Calculated properties

Crystal	Space group	Case	experimental value	Functional	Remark	Result
orthorhombic HfIrAl	Pnma	-	-	DFT-r2SCAN	-	convex hull distance ΔE_hull 0.0 meV atom⁻¹; cohesive energy of the solid 6.71 eV/atom; DOS at E_F 0.44 per eV per atom; γ_bare 3.12 mJ/(mol K²); mass density 12.93 g cm⁻³; formation energy with SOC -1.019 eV/atom
a-B12Ni50Ta14W24	-	-	-	DFT-r2SCAN	a learned potential made the glass	electronic density of states at the Fermi energy 0.72 per eV per atom; γ_bare 2.0 ×10⁻⁴ k_B/K per atom
luzonite-type In3GaAs4	P-43m	-	-	r2SCAN+rVV10	-	S_vib(50 K) 44.0 J/(mol K); S_vib(100 K) 112.8 J/(mol K); S_vib(200 K) 221.6 J/(mol K); S_vib(298 K) 295.2 J/(mol K); S_vib(600 K) 430.4 J/(mol K); S_vib(1000 K) 531.2 J/(mol K)
tetragonal CuAlSiSe4	I-4	-	-	DFT-r2SCAN	-	isochoric molar heat capacity at 50 K 52.5 J/(mol K); isochoric molar heat capacity at 100 K 100.1 J/(mol K); isochoric molar heat capacity at 200 K 142.8 J/(mol K); isochoric molar heat capacity at 298 K 158.2 J/(mol K); isochoric molar heat capacity at 600 K 170.1 J/(mol K); isochoric molar heat capacity at 1000 K 172.9 J/(mol K)
cubic HfRuIrGa	F-43m	-	-	DFT-r2SCAN	-	convex hull distance ΔE_hull 0.0 meV atom⁻¹; cohesive energy of the solid 6.51 eV/atom; DOS at E_F 0.05 per eV per atom; γ_bare 0.44 mJ/(mol K²); mass density 14.71 g cm⁻³; formation energy with SOC -0.848 eV/atom
MgNi5	-	(010) film, about 11 Å thick, with Au for the outermost Ni	-	PBEsol+DMFT	-	γ_el 38.760 mJ/(mol K²)
Ti3Zn3O	Fd-3m	-	-	r2SCAN, harmonic	-	lattice vibrational entropy (r2SCAN, T = 298 K) 184.1 J/(mol K); maximum Γ-point phonon frequency ω_max (r²SCAN, no non-analytic term correction) 497 cm^-1; r2SCAN imaginary soft-mode frequency (most negative value, 0 if none) 0 cm^-1; softest optical mode frequency at the Γ point (r2SCAN, negative for an unstable mode) 89 cm^-1; avg. phonon freq. (DFT, r2SCAN) 232 cm^-1; zero-point energy E_ZP from r2SCAN phonons 43.2 meV atom⁻¹
orthorhombic SnPb2SiO8	Cmmm	-	-	PET-OMAD-S (machine-learned potential)	-	min. optical phonon freq. at Γ (imag. as negative) 60.35 cm^-1; directionally averaged linear coefficient of thermal expansion (CTE) at room temperature 5.257 ×10⁻⁶ K⁻¹; Gruneisen gamma at room temperature 0.989; C_p(300 K) 229.4 J/(mol K); S_298.15 240.0 J/(mol K)
cubic Hf6InBi	Pm-3	-	-	DFT-r2SCAN	-	convex hull distance ΔE_hull 68 meV atom⁻¹; cohesive energy of the solid 5.46 eV/atom; DOS at E_F 1.00 per eV per atom; γ_bare 18.96 mJ/(mol K²); mass density 13.16 g cm⁻³; formation energy with SOC -0.088 eV/atom
BaCuGa	P-1	-	-	r2SCAN+rVV10	-	convex hull distance ΔE_hull 61 meV atom⁻¹; cohesive energy of the solid 3.41 eV/atom; DOS at E_F 0.51 per eV per atom; γ_bare 3.60 mJ/(mol K²); mass density 5.12 g cm⁻³
trigonal Mo3RhPt2	P3m1	-	-	PBEsol+DMFT	-	γ_el 16.422 mJ/(mol K²)
MnP2S6	C2	-	-	r2SCAN+rVV10	-	S_vib(50 K) 17.1 J/(mol K); S_vib(100 K) 61.2 J/(mol K); S_vib(200 K) 150.3 J/(mol K); S_vib(298 K) 220.5 J/(mol K); S_vib(600 K) 362.7 J/(mol K); S_vib(1000 K) 474.3 J/(mol K)
tetragonal ScHf4N5	I4/m	-	-	DFT-r2SCAN	-	isochoric molar heat capacity at 50 K 35 J/(mol K); isochoric molar heat capacity at 100 K 87 J/(mol K); isochoric molar heat capacity at 200 K 157 J/(mol K); isochoric molar heat capacity at 298 K 196 J/(mol K); isochoric molar heat capacity at 600 K 234 J/(mol K); isochoric molar heat capacity at 1000 K 243 J/(mol K)
Cs3NaPb2F9	P-3m1	-	-	DFT-r2SCAN	-	convex hull distance ΔE_hull 27 meV atom⁻¹; cohesive energy of the solid 3.82 eV/atom; DOS at E_F 0.23 per eV per atom; γ_bare 8.2 mJ/(mol K²); mass density 5.57 g cm⁻³; formation energy with SOC -2.663 eV/atom
trigonal Ta2TiSi3C6	P3m1	strained +3.6% in shear between [0001] and [11-20]	-	PBEsol+DMFT	-	γ_el 13.94 mJ/(mol K²)
tetragonal TiTa5Sn2	P-4m2	-	-	DFT-r2SCAN	-	convex hull distance ΔE_hull 52 meV atom⁻¹; cohesive energy of the solid 6.48 eV/atom; DOS at E_F 1.11 per eV per atom; γ_bare 20.88 mJ/(mol K²); mass density 13.39 g cm⁻³; formation energy with SOC -0.115 eV/atom
tetragonal Li2RuF6	P4_2/mnm	-	-	DFT-r2SCAN	-	isochoric molar heat capacity at 50 K 25.2 J/(mol K); isochoric molar heat capacity at 100 K 76.5 J/(mol K); isochoric molar heat capacity at 200 K 147.6 J/(mol K); isochoric molar heat capacity at 298 K 180.9 J/(mol K); isochoric molar heat capacity at 600 K 211.5 J/(mol K); isochoric molar heat capacity at 1000 K 219.6 J/(mol K)
AgBaAs	P-6m2	-	-	DFT-PBEsol	-	S_298.15 133.95 J/(mol K)
hexagonal Li2O	P-62m	-	Li2O (Fm-3m): heat capacity = 54.1 J/(mol K) (298 K)	r2SCAN, harmonic, at constant volume	-	r²SCAN-calculated harmonic lattice heat capacity C_v at 298 K 53.7 J/(mol K)
trigonal SrPdPt2Ga2	P-3m1	-	-	DFT-r2SCAN	-	convex hull distance ΔE_hull 48 meV atom⁻¹; cohesive energy of the solid 4.68 eV/atom; DOS at E_F 0.38 per eV per atom; γ_bare 5.40 mJ/(mol K²); mass density 10.41 g cm⁻³; formation energy with SOC -0.830 eV/atom
tetragonal Ba2CaPd4In3	P-4m2	-	-	DFT-r2SCAN	-	convex hull distance ΔE_hull 39 meV atom⁻¹; cohesive energy of the solid 3.65 eV/atom; DOS at E_F 0.61 per eV per atom; γ_bare 14.5 mJ/(mol K²); mass density 7.02 g cm⁻³
orthorhombic Sr4Ti4O11	Amm2	-	-	r2SCAN+U	-	convex hull distance ΔE_hull 45 meV atom⁻¹; DOS at E_F 0.19 per eV per atom; γ_bare 8.7 mJ/(mol K²); mass density 4.95 g cm⁻³
monoclinic CrNbTe5	P2_1/m	-	-	r2SCAN+rVV10	-	convex hull distance ΔE_hull 3 meV atom⁻¹; cohesive energy of the solid 3.72 eV/atom; DOS at E_F 0.16 per eV per atom; γ_bare 2.59 mJ/(mol K²); mass density 6.74 g cm⁻³; formation energy with SOC -0.421 eV/atom
orthorhombic LiYbSb	Pnma	-	-	DFT-r2SCAN	-	convex hull distance ΔE_hull 0.0 meV atom⁻¹; cohesive energy of the solid 3.10 eV/atom; DOS at E_F 0.26 per eV per atom; γ_bare 1.86 mJ/(mol K²); mass density 7.06 g cm⁻³; formation energy with SOC -1.037 eV/atom